DFT results

Bi2InS4F [C2/m], free carriers (electrons) by r2SCAN+SOC → thermopower S with 1e+18 carriers/cm³ at 300 K -556 uV/K, thermopower S with 1e+19 carriers/cm³ at 300 K -358 uV/K, thermopower S with 1e+20 carriers/cm³ at 300 K -169 uV/K, thermopower S with 1e+21 carriers/cm³ at 300 K -42 uV/K
sulvanite copper niobium selenide [P-43m], holes by r2SCAN+SOC → thermopower S with 1e+18 carriers/cm³ at 300 K 554 uV/K, thermopower S with 1e+19 carriers/cm³ at 300 K 359 uV/K, thermopower S with 1e+20 carriers/cm³ at 300 K 182 uV/K, thermopower S with 1e+21 carriers/cm³ at 300 K 64 uV/K
YScW2N6 [C2/c], electrons by r2SCAN+SOC → thermopower S with 1e+18 carriers/cm³ at 300 K -588 uV/K, thermopower S with 1e+19 carriers/cm³ at 300 K -390 uV/K, thermopower S with 1e+20 carriers/cm³ at 300 K -198 uV/K, thermopower S with 1e+21 carriers/cm³ at 300 K -56 uV/K
Mg(BH4)2 [P42nm], electrons by r2SCAN+SOC → thermopower S with 1e+18 carriers/cm³ at 300 K -430 uV/K, thermopower S with 1e+19 carriers/cm³ at 300 K -237 uV/K, thermopower S with 1e+20 carriers/cm³ at 300 K -83 uV/K
NiAs-type BaO [P63/mmc], electrons by HSE06+SOC → thermopower S with 1e+18 carriers/cm³ at 300 K -520 uV/K, thermopower S with 1e+19 carriers/cm³ at 300 K -324 uV/K, thermopower S with 1e+20 carriers/cm³ at 300 K -146 uV/K, thermopower S with 1e+21 carriers/cm³ at 300 K -41 uV/K
Ba2InGaS5 [Cmc2_1], free carriers (electrons) by r2SCAN+SOC → thermopower S with 1e+18 carriers/cm³ at 300 K -516 uV/K, thermopower S with 1e+19 carriers/cm³ at 300 K -319 uV/K, thermopower S with 1e+20 carriers/cm³ at 300 K -132 uV/K, thermopower S with 1e+21 carriers/cm³ at 300 K -24 uV/K
C16H16I2O14Zn2 [C2], electrons by HSE06+SOC (remark: The electrons are so heavy that they may hop rather than move in bands, which the calculation assumes) → thermopower S with 1e+18 carriers/cm³ at 300 K -717 uV/K, thermopower S with 1e+19 carriers/cm³ at 300 K -518 uV/K, thermopower S with 1e+20 carriers/cm³ at 300 K -318 uV/K, thermopower S with 1e+21 carriers/cm³ at 300 K -97 uV/K
Zn3InAlO6 [R3m], free carriers (electrons) by r2SCAN+SOC → thermopower S with 1e+18 carriers/cm³ at 300 K -330 uV/K, thermopower S with 1e+19 carriers/cm³ at 300 K -149 uV/K, thermopower S with 1e+20 carriers/cm³ at 300 K -41 uV/K
BaGa4O7 [P6_3/m], free carriers (electrons) by HSE06+SOC → thermopower S with 1e+18 carriers/cm³ at 300 K -347 uV/K, thermopower S with 1e+19 carriers/cm³ at 300 K -162 uV/K, thermopower S with 1e+20 carriers/cm³ at 300 K -49 uV/K
ordered SrSe0.25S0.75 [P4/mmm], free carriers (electrons) by r2SCAN+SOC → thermopower S with 1e+18 carriers/cm³ at 300 K -495 uV/K, thermopower S with 1e+19 carriers/cm³ at 300 K -299 uV/K, thermopower S with 1e+20 carriers/cm³ at 300 K -124 uV/K, thermopower S with 1e+21 carriers/cm³ at 300 K -29 uV/K
Cs2TlBiF6 [Fm-3m], free carriers (electrons) by HSE06+SOC → thermopower S with 1e+18 carriers/cm³ at 300 K -389 uV/K, thermopower S with 1e+19 carriers/cm³ at 300 K -200 uV/K, thermopower S with 1e+20 carriers/cm³ at 300 K -64 uV/K
NaAsS2 [P2_1/c], holes by r2SCAN+SOC → thermopower S with 1e+18 carriers/cm³ at 300 K 621 uV/K, thermopower S with 1e+19 carriers/cm³ at 300 K 424 uV/K, thermopower S with 1e+20 carriers/cm³ at 300 K 237 uV/K, thermopower S with 1e+21 carriers/cm³ at 300 K 96 uV/K
Ti2Sn3O10 [Cmm2], holes by HSE06+SOC → thermopower S with 1e+18 carriers/cm³ at 300 K 568 uV/K, thermopower S with 1e+19 carriers/cm³ at 300 K 370 uV/K, thermopower S with 1e+20 carriers/cm³ at 300 K 178 uV/K, thermopower S with 1e+21 carriers/cm³ at 300 K 48 uV/K
MgZrN2 [R-3m], electrons by HSE06+SOC → thermopower S with 1e+18 carriers/cm³ at 300 K -488 uV/K, thermopower S with 1e+19 carriers/cm³ at 300 K -293 uV/K, thermopower S with 1e+20 carriers/cm³ at 300 K -120 uV/K, thermopower S with 1e+21 carriers/cm³ at 300 K -31 uV/K
lanthanum dititanate (La2Ti2O7) [C2/m], free carriers (electrons) by HSE06+SOC → thermopower S with 1e+18 carriers/cm³ at 300 K -689 uV/K, thermopower S with 1e+19 carriers/cm³ at 300 K -491 uV/K, thermopower S with 1e+20 carriers/cm³ at 300 K -294 uV/K, thermopower S with 1e+21 carriers/cm³ at 300 K -114 uV/K
sodium hydrosulfide (NaSH) [P2_1/m], free carriers (electrons) by HSE06+SOC → thermopower S with 1e+18 carriers/cm³ at 300 K -363 uV/K, thermopower S with 1e+19 carriers/cm³ at 300 K -176 uV/K, thermopower S with 1e+20 carriers/cm³ at 300 K -51 uV/K
HgBeTe2 [I-42d], holes by HSE06+SOC → thermopower S with 1e+18 carriers/cm³ at 300 K 441 uV/K, thermopower S with 1e+19 carriers/cm³ at 300 K 251 uV/K, thermopower S with 1e+20 carriers/cm³ at 300 K 93 uV/K, thermopower S with 1e+21 carriers/cm³ at 300 K 29 uV/K
Ba4Zr3O10 [I4/mmm], holes by HSE06+SOC → thermopower S with 1e+18 carriers/cm³ at 300 K 735 uV/K, thermopower S with 1e+19 carriers/cm³ at 300 K 536 uV/K, thermopower S with 1e+20 carriers/cm³ at 300 K 340 uV/K, thermopower S with 1e+21 carriers/cm³ at 300 K 150 uV/K
WMo2Te6 [P3m1], holes by r2SCAN+SOC (remark: The undoped crystal's own electrons and holes change the coefficient by 10 μV/K or more up to 10¹⁸ per cm³ at 600 K and up to 10¹⁹ at 900 K, and the second set's often at heavier doping and lower temperature too. Those values hang on the gap, and on giving electrons and holes the same relaxation time. r2SCAN usually makes a gap too narrow. HSE06 gives these bands a gap of 0.87 eV) → thermopower S with 1e+18 carriers/cm³ at 300 K 404 uV/K, thermopower S with 1e+19 carriers/cm³ at 300 K 207 uV/K, thermopower S with 1e+20 carriers/cm³ at 300 K 45 uV/K, thermopower S with 1e+21 carriers/cm³ at 300 K 49 uV/K
sodium silicide (NaSi) [C2/c], free carriers (electrons) by HSE06+SOC → thermopower S with 1e+18 carriers/cm³ at 300 K -513 uV/K, thermopower S with 1e+19 carriers/cm³ at 300 K -321 uV/K, thermopower S with 1e+20 carriers/cm³ at 300 K -156 uV/K, thermopower S with 1e+21 carriers/cm³ at 300 K -56 uV/K
GaV3O9 [C2/c], holes by r2SCAN+SOC (remark: The holes are so heavy that they may hop rather than move in bands, which the calculation assumes) → thermopower S with 1e+18 carriers/cm³ at 300 K 741 uV/K, thermopower S with 1e+19 carriers/cm³ at 300 K 543 uV/K, thermopower S with 1e+20 carriers/cm³ at 300 K 345 uV/K, thermopower S with 1e+21 carriers/cm³ at 300 K 148 uV/K
Bi3AsTe3 [P2_1/m], holes by HSE06+SOC → thermopower S with 1e+18 carriers/cm³ at 300 K -66 uV/K, thermopower S with 1e+19 carriers/cm³ at 300 K -55 uV/K, thermopower S with 1e+20 carriers/cm³ at 300 K 47 uV/K, thermopower S with 1e+21 carriers/cm³ at 300 K 50 uV/K
Zr2O(AsO4)2 [C2/m], holes by r2SCAN+SOC → thermopower S with 1e+18 carriers/cm³ at 300 K 705 uV/K, thermopower S with 1e+19 carriers/cm³ at 300 K 507 uV/K, thermopower S with 1e+20 carriers/cm³ at 300 K 309 uV/K, thermopower S with 1e+21 carriers/cm³ at 300 K 122 uV/K
ZnBe3O4 [I-42m], free carriers (electrons) by HSE06+SOC → thermopower S with 1e+18 carriers/cm³ at 300 K -391 uV/K, thermopower S with 1e+19 carriers/cm³ at 300 K -201 uV/K, thermopower S with 1e+20 carriers/cm³ at 300 K -62 uV/K
Sr3In2P4 [Pnnm], electrons by r2SCAN+SOC (remark: The undoped crystal's own electrons and holes change the coefficient by 10 μV/K or more up to 10¹⁸ per cm³ at 900 K, and the second set's often at heavier doping and lower temperature too. Those values hang on the gap, and on giving electrons and holes the same relaxation time. r2SCAN usually makes a gap too narrow. HSE06 gives these bands a gap of 1.33 eV) → thermopower S with 1e+18 carriers/cm³ at 300 K -304 uV/K, thermopower S with 1e+19 carriers/cm³ at 300 K -153 uV/K, thermopower S with 1e+20 carriers/cm³ at 300 K -108 uV/K, thermopower S with 1e+21 carriers/cm³ at 300 K -15 uV/K
Ca4MgS5 [Immm], electrons by HSE06+SOC → thermopower S with 1e+18 carriers/cm³ at 300 K -500 uV/K, thermopower S with 1e+19 carriers/cm³ at 300 K -304 uV/K, thermopower S with 1e+20 carriers/cm³ at 300 K -126 uV/K, thermopower S with 1e+21 carriers/cm³ at 300 K -32 uV/K
La2Zn6Ge3 [P-62m], free carriers (electrons) by r2SCAN+SOC (remark: The undoped crystal's own electrons and holes change the coefficient by 10 μV/K or more up to 10²¹ per cm³ at 300 K, up to 10²¹ at 600 K and up to 10²¹ at 900 K, and the second set's often at heavier doping and lower temperature too. Those values hang on the overlap, and on giving electrons and holes the same relaxation time. r2SCAN can close a real gap. HSE06 gives these bands no gap) → thermopower S with 1e+18 carriers/cm³ at 300 K -38 uV/K, thermopower S with 1e+19 carriers/cm³ at 300 K -38 uV/K, thermopower S with 1e+20 carriers/cm³ at 300 K -39 uV/K, thermopower S with 1e+21 carriers/cm³ at 300 K -22 uV/K
RhSbS4 [C2/m], electrons by HSE06+SOC → thermopower S with 1e+18 carriers/cm³ at 300 K -637 uV/K, thermopower S with 1e+19 carriers/cm³ at 300 K -439 uV/K, thermopower S with 1e+20 carriers/cm³ at 300 K -245 uV/K, thermopower S with 1e+21 carriers/cm³ at 300 K -72 uV/K
ZnHfN2 [I-42d], free carriers (electrons) by r2SCAN+SOC → thermopower S with 1e+18 carriers/cm³ at 300 K -438 uV/K, thermopower S with 1e+19 carriers/cm³ at 300 K -244 uV/K, thermopower S with 1e+20 carriers/cm³ at 300 K -85 uV/K, thermopower S with 1e+21 carriers/cm³ at 300 K -29 uV/K
BaSr(CO3)2 [C2/c], electrons by HSE06+SOC → thermopower S with 1e+18 carriers/cm³ at 300 K -520 uV/K, thermopower S with 1e+19 carriers/cm³ at 300 K -326 uV/K, thermopower S with 1e+20 carriers/cm³ at 300 K -157 uV/K, thermopower S with 1e+21 carriers/cm³ at 300 K -43 uV/K
Si2Te [Cmcm], free carriers (electrons) by r2SCAN+SOC (remark: The undoped crystal's own electrons and holes change the coefficient by 10 μV/K or more up to 10²⁰ per cm³ at 300 K, up to 10²⁰ at 600 K and up to 10²¹ at 900 K, and the second set's often at heavier doping and lower temperature too. Those values, of which some even have their sign reversed, hang on the overlap, and on giving electrons and holes the same relaxation time. r2SCAN can close a real gap. HSE06 gives these bands a gap of 0.05 eV) → thermopower S with 1e+18 carriers/cm³ at 300 K 11 uV/K, thermopower S with 1e+20 carriers/cm³ at 300 K -24 uV/K, thermopower S with 1e+21 carriers/cm³ at 300 K -46 uV/K
AgZnGaS3 [Cm], holes by HSE06+SOC → thermopower S with 1e+18 carriers/cm³ at 300 K 597 uV/K, thermopower S with 1e+19 carriers/cm³ at 300 K 399 uV/K, thermopower S with 1e+20 carriers/cm³ at 300 K 206 uV/K, thermopower S with 1e+21 carriers/cm³ at 300 K 46 uV/K